First-principles data

compound & theory & remark & result \\
\hline
interface of NaSbO$_3$ with AgTaO$_3$ on a (001) NdGaO$_3$ substrate & a dielectric-dependent hybrid + spin-orbit coupling & this method failed a lab check: barrier for electrons & CBO (second layer relative to the first layer) 1.11 eV \\
interface of InP with Ga$_{0.0625}$In$_{0.9375}$As on a (001) InP substrate & HSE06 + spin-orbit coupling & - & CBO (second layer relative to the first layer) -0.468 eV; VBO (first layer relative to the second layer) -0.570 eV; computed band gap of the first layer 1.384 eV; computed band gap of the second layer 0.346 eV \\
interface of Ga$_{0.8125}$In$_{0.1875}$Sb with AlSb$_{0.75}$As$_{0.25}$ on a (001) GaSb substrate & HSE06 + spin-orbit coupling & - & CBO (second layer relative to the first layer) 0.348 eV; VBO (first layer relative to the second layer) 0.608 eV; computed band gap of the first layer 0.425 eV; computed band gap of the second layer 1.380 eV \\
LaGaO3/LaAl0.75Y0.25O3 on NdGaO3(001) & a dielectric-dependent hybrid + spin-orbit coupling & this method failed a lab check: barrier for electrons & CBO (second layer relative to the first layer) 0.423 eV \\
interface of Al$_{0.25}$In$_{0.75}$As with In$_{0.25}$Al$_{0.75}$As$_{0.875}$P$_{0.125}$ on a (001) InP substrate & HSE06 + spin-orbit coupling & - & CBO (second layer relative to the first layer) 0.561 eV; VBO (first layer relative to the second layer) 0.267 eV; computed band gap of the first layer 0.878 eV; computed band gap of the second layer 1.707 eV \\
interface of In$_{0.9375}$Al$_{0.0625}$As$_{0.75}$Sb$_{0.25}$ with Ga$_{0.75}$Al$_{0.25}$Sb on a (001) GaSb substrate & HSE06 + spin-orbit coupling & - & CBO (second layer relative to the first layer) 0.962 eV; VBO (first layer relative to the second layer) -0.257 eV; computed band gap of the first layer 0.175 eV; computed band gap of the second layer 0.880 eV \\
interface of Hg$_{0.5}$Cd$_{0.3125}$Mg$_{0.1875}$Se with GaSb on a (110) GaSb substrate & HSE06 + spin-orbit coupling & this method failed a lab check: barrier for electrons & CBO (second layer relative to the first layer) 0.848 eV \\
interface of Al$_{0.375}$Ga$_{0.625}$As$_{0.8125}$P$_{0.1875}$ with Hg$_{0.125}$Zn$_{0.125}$Mg$_{0.75}$S$_{0.6875}$Se$_{0.3125}$ on a (110) GaAs substrate & HSE06 + spin-orbit coupling & this method failed a lab check: barrier for electrons & CBO (second layer relative to the first layer) -0.584 eV \\
interface of InAs with Al$_{0.625}$Ga$_{0.375}$As$_{0.3125}$Sb$_{0.6875}$ on a (001) Al$_{0.125}$Ga$_{0.875}$Sb substrate & HSE06 + spin-orbit coupling & - & CBO (second layer relative to the first layer) 1.201 eV; VBO (first layer relative to the second layer) -0.246 eV; computed band gap of the first layer 0.251 eV; computed band gap of the second layer 1.206 eV \\
InP/InP0.875Sb0.125 on InP(001) & HSE06 + spin-orbit coupling & - & CBO (second layer relative to the first layer) -0.094 eV; VBO (first layer relative to the second layer) -0.365 eV; computed band gap of the first layer 1.384 eV; computed band gap of the second layer 0.925 eV \\
interface of SrZrO$_3$ with Bi$_{0.5}$La$_{0.5}$InO$_3$ on a (001) KTaO$_3$ substrate & a dielectric-dependent hybrid + spin-orbit coupling & this method failed a lab check: barrier for electrons & CBO (second layer relative to the first layer) -0.594 eV \\
interface of Cd$_{0.8125}$Zn$_{0.1875}$Se with Zn$_{0.125}$Cd$_{0.8125}$Mg$_{0.0625}$S$_{0.4375}$Se$_{0.5625}$ on a (001) Zn$_{0.25}$Cd$_{0.75}$Se substrate & HSE06 + spin-orbit coupling & - & CBO (second layer relative to the first layer) 0.102 eV; VBO (first layer relative to the second layer) 0.198 eV; computed band gap of the first layer 1.49 eV; computed band gap of the second layer 1.79 eV \\
PbHfO3/PbSnO3 on BaSnO3(001) & a dielectric-dependent hybrid + spin-orbit coupling & this method failed a lab check: barrier for electrons & CBO (second layer relative to the first layer) -0.628 eV \\
interface of YScO$_3$ with BiIn$_{0.25}$Sc$_{0.75}$O$_3$ on a (001) AgNbO$_3$ substrate & a dielectric-dependent hybrid + spin-orbit coupling & this method failed a lab check: barrier for electrons & CBO (second layer relative to the first layer) -2.196 eV \\
interface of Al$_{0.875}$In$_{0.125}$N with Ga$_{0.875}$In$_{0.125}$N on a (0001) GaN substrate & HSE06 + spin-orbit coupling & - & CBO (second layer relative to the first layer) -0.995 eV; computed band gap of the first layer 4.338 eV; computed band gap of the second layer 2.746 eV \\
interface of PbSnO$_3$ with SrHf$_{0.25}$Zr$_{0.75}$O$_3$ on a (001) KTaO$_3$ substrate & a dielectric-dependent hybrid + spin-orbit coupling & this method failed a lab check: barrier for electrons & CBO (second layer relative to the first layer) 1.863 eV \\
interface of Ga$_{0.875}$In$_{0.125}$As with In$_{0.5625}$Al$_{0.3125}$Ga$_{0.125}$P on a (001) In$_{0.0625}$Al$_{0.875}$Ga$_{0.0625}$As substrate & HSE06 + spin-orbit coupling & - & CBO (second layer relative to the first layer) 0.487 eV; VBO (first layer relative to the second layer) 0.649 eV; computed band gap of the first layer 1.06 eV; computed band gap of the second layer 2.20 eV \\
interface of Zn$_{0.3125}$Hg$_{0.6875}$Te with MgSe on a (001) Zn$_{0.86}$Cd$_{0.14}$Te substrate & HSE06 + spin-orbit coupling & - & CBO (second layer relative to the first layer) 1.18 eV; VBO (first layer relative to the second layer) 1.89 eV; computed band gap of the first layer 0.244 eV; computed band gap of the second layer 3.32 eV \\
interface of Ga$_{0.25}$Al$_{0.75}$Sb with MgTe$_{0.5}$Se$_{0.5}$ on a (110) Al$_{0.1875}$Ga$_{0.8125}$Sb substrate & HSE06 + spin-orbit coupling & this method failed a lab check: barrier for electrons & CBO (second layer relative to the first layer) -0.096 eV \\
GaAs/In0.4375Ga0.5625As0.0625P0.9375 on GaAs(001) & HSE06 + spin-orbit coupling & - & CBO (second layer relative to the first layer) 0.162 eV; VBO (first layer relative to the second layer) 0.416 eV; computed band gap of the first layer 1.304 eV; computed band gap of the second layer 1.881 eV \\
MgS/ZnS0.1875Se0.8125 on GaAs(001) & HSE06 + spin-orbit coupling & - & CBO (second layer relative to the first layer) -0.552 eV; VBO (first layer relative to the second layer) -1.58 eV; computed band gap of the first layer 4.53 eV; computed band gap of the second layer 2.40 eV \\
interface of Si with Sn$_{0.0625}$Ge$_{0.9375}$ on a (001) Si$_{0.84375}$Ge$_{0.15625}$ substrate & HSE06 + spin-orbit coupling & - & CBO (second layer relative to the first layer) 0.449 eV; VBO (first layer relative to the second layer) -1.12 eV; computed band gap of the first layer 1.03 eV; computed band gap of the second layer 0.356 eV \\
interface of β-Ga$_2$O$_3$ with β-Al$_{0.25}$In$_{0.25}$Ga$_{1.5}$O$_3$ on a (010) β-Ga$_2$O$_3$ substrate & a dielectric-dependent hybrid + spin-orbit coupling & - & CBO (second layer relative to the first layer) 0.00390 eV; computed band gap of the first layer 5.04 eV; computed band gap of the second layer 5.02 eV \\
interface of Ga$_{0.6875}$Al$_{0.3125}$As with AlP$_{0.5}$As$_{0.5}$ on a (001) GaAs substrate & HSE06 + spin-orbit coupling & - & CBO (second layer relative to the first layer) -0.376 eV; VBO (first layer relative to the second layer) 0.581 eV; computed band gap of the first layer 1.72 eV; computed band gap of the second layer 1.92 eV \\
interface of In$_{0.25}$Al$_{0.5625}$Ga$_{0.1875}$N with Ga$_{0.5625}$Al$_{0.4375}$N on a (0001) GaN substrate & HSE06 + spin-orbit coupling & - & CBO (second layer relative to the first layer) 0.589 eV; computed band gap of the first layer 3.202 eV; computed band gap of the second layer 4.003 eV \\